Task: estimate the HSE result for H in an interstitial position adjacent to Ta on the Zr site in monoclinic ZrO$_{2}$.
Answer: net spin moment (charge +2) 0 μB, net spin moment (charge 0) 0 μB and net spin moment (charge -1) 1 μB

Task: estimate the HSE result for MnCo$_{4}$Ga$_{3}$ [R$\bar{3}$m] (remark: doubtful: the run may have ended in a false, metastable or unconverged electronic or spin state).
Answer: volume 13.4 Å³ per atom

Q: What does HSE06+D3(BJ) give for Hf$_{2}$TiSe$_{6}$ [R$\bar{3}$]?
A: The bulk modulus is 45 GPa.

Task: estimate the HSE result for C on the As site adjacent to B on the Ga site in GaAs.
Answer: net spin moment (charge -1) 0 μB

Q: What does r²SCAN give for Ag6ReF12 [R-3]?
A: The resistivity times mean free path along worst axis is 127 ×10⁻¹⁶ Ω m² and the spin polarisation of current is 100 %.

Q: What does r²SCAN give for CoPd$_{2}$Pt$_{5}$ [I4/mmm]?
A: The plasma frequency is 4.18 eV, the rms Fermi velocity is 3.08 ×10⁵ m/s, the resistivity times mean free path is 9.84 ×10⁻¹⁶ Ω m², the lowest plasma frequency is 3.44 eV, the highest plasma frequency is 4.50 eV and the resistivity times mean free path along best axis is 8.52 ×10⁻¹⁶ Ω m².

Task: estimate the r²SCAN result for IrCuGa$_{4}$ [I4$_{1}$/amd].
Answer: resistivity times mean free path along worst axis 12.7 ×10⁻¹⁶ Ω m²

Q: What does r²SCAN give for Rb$_{3}$Nb(O$_{2}$)$_{4}$ [I$\bar{4}$2m]?
A: The gap slope with pressure is 18.3 meV/GPa, the computed gap slope with log volume is -0.61 eV, the computed least direct gap slope with log volume is -0.94 eV and the hydrostatic bulk modulus is 33.1 GPa.

Task: estimate the HSE result for InGa$_{2}$N$_{3}$ [I$\bar{4}$m2].
Answer: computed band gap 1.85 eV

Task: estimate the r2SCAN+rVV10 result for Ca3InSb2N [Immm].
Answer: elastic constant (C44) 16.2 GPa, elastic constant (C55) 19.0 GPa and elastic constant (C66) 49.5 GPa

Task: estimate the r²SCAN result for the (210) surface of Hf2Sb [Pnnm].
Answer: surface energy 1.63 J/m²

Q: What does r²SCAN give for Ca$_{2}$Pd$_{6}$P [R$\bar{3}$m]?
A: The nearest neighbours (Pd–P) is 2.30 Å and the nearest neighbours (Ca–Pd) is 2.95 Å.

Task: estimate the HISS+SOC result for CdPb$_{2}$Se$_{3}$ [P$\bar{3}$m1] (lattice parameters set to MgPb$_{2}$Se$_{3}$ values).
Answer: computed smallest direct gap 0.745 eV

Q: What does r²SCAN give for BaYZn$_{4}$ [Immm]?
A: The energy of formation is -0.26 eV per atom.

Q: What does GGA-PBEsol give for Zr on the Bi site in CaBi$_{2}$O$_{4}$ [C2/m] (1-in-8 replacement) (remark: doubtful)?
A: The net spin moment of the cell is 0.103 μB and the largest spin moment on one atom is 0.005 μB.

Q: What does r²SCAN give for ordered Ba$_{0.5}$Ca$_{0.5}$Ag$_{5}$ [Pmmm]?
A: The resistivity times mean free path along worst axis is 20.8 ×10⁻¹⁶ Ω m².

Task: estimate the r²SCAN result for NaBa2NpO6 [C2/m].
Answer: distance to the next conduction band 0.93 eV, hole mass 4.4 m_e, hole density of states mass 7.3 m_e, effective density of valence states at 300 K 4.9e+20 per cm³ and distance to the next valence band 0.09 eV

Task: estimate the r²SCAN result for La3RuPt2Sn3 [P-62m].
Answer: states at Fermi level with spin-orbit coupling 0.59 per eV per atom

Q: What does r2SCAN+rVV10 give for a film of CaTiO$_{3}$ (010) [Pnma] on HfZrO$_{4}$ (001) [P$\bar{1}$] [baddeleyite (001)]?
A: The work of separation is 2.36 J/m², the shortest distance across is 1.99 Å and the interface dipole is 0.539 eV.

Q: What does r²SCAN give for Fe$_{2}$GaSi [P4/mmm]?
A: The interband ε2 (3 eV) is 15 and the interband ε2 (5 eV) is 7.5.

Task: estimate the r²SCAN result for LuRhAl [Pnma].
Answer: interband ε2 (3 eV) 14 and interband ε2 (5 eV) 7.0

Q: What does r²SCAN give for a (100)-oriented B2 RhGa surface?
A: The work function is 4.38 eV.

Q: What does HSE give for C on Si's site next to Zn on Si's site in diamond cubic Si [Fd-3m]?
A: The transition level above valence band (0/-1) is 0.36 eV, the transition level below conduction band (0/-1) is 0.79 eV, the transition level above valence band (-1/-2) is 0.65 eV and the transition level below conduction band (-1/-2) is 0.49 eV.

Task: estimate the PET-OMAD-S (machine-learned potential) result for VTa$_{8}$ [I4/mmm] (lattice parameters set to VMo$_{8}$ values).
Answer: shear modulus (Hill average) 49.37 GPa, Young's modulus (Hill average) 140.2 GPa, elastic constant C11 354.0 GPa, elastic constant C12 262.1 GPa, elastic constant C13 262.5 GPa and elastic constant C33 356.4 GPa

Q: What does r2SCAN+U shifted to the HSE06 gap give for GaCrAsO6 [P42nm]?
A: The refractive index at long wavelengths is 2.35, the electronic permittivity is 5.50, the refractive index at 589 nm is 2.76, the birefringence at long wavelengths is 0.077, the birefringence at 589 nm is 0.270 and the onset of direct absorption at 1 per μm is 1.94 eV.

Task: estimate the r2SCAN+rVV10 result for Pm-3m TlBr(110) on P3221 SiO2(10-10).
Answer: shortest distance across 2.24 Å

Q: What does r2SCAN with spin–orbit coupling give for C$_{7}$H$_{10}$F$_{6}$O$_{4}$ [C2/c]?
A: The valence spin splitting is 0.00 meV, the valence spin splitting coefficient α is 0.00 eV Å, the conduction spin splitting is 0.00 meV and the conduction spin splitting coefficient α is 0.00 eV Å.

Q: What does r2SCAN+rVV10 give for TaNb$_{2}$S$_{6}$ [C2/m]?
A: The resistivity times mean free path along worst axis is 192 ×10⁻¹⁶ Ω m².

Q: What does optPBE-vdW give for SrCrO$_{2}$ [P4/mmm] (+2% (100) biaxial strain)?
A: The volume is 14.2 Å³ per atom.

Task: estimate the r²SCAN result for the (20-1) surface of PtTi4S8 [C2/m] (ending in half a plane of Pt over 3 S).
Answer: tensile surface stress averaged over directions -1.6 N/m

Task: estimate the r2SCAN+rVV10 and r2SCAN result for In$_{2}$Te$_{3}$ [I4$_{1}$md].
Answer: strongest Raman line 121 cm-1, strongest Raman line percent of area 66, strongest Raman line efficiency 6900 ×10⁻⁹ per cm per sr, total Raman efficiency 10000 ×10⁻⁹ per cm per sr and mean electronic permittivity 6.59

Task: estimate the r2SCAN with HSE06 band edges result for interstitial H in AgCuHgSiS4 [I-4] (in the growth that favours it most) (remark: further charges may be stable).
Answer: formation energy with Fermi level at valence band top (charge +1) 0.44 eV and formation energy with Fermi level at valence band top (charge -1) 3.14 eV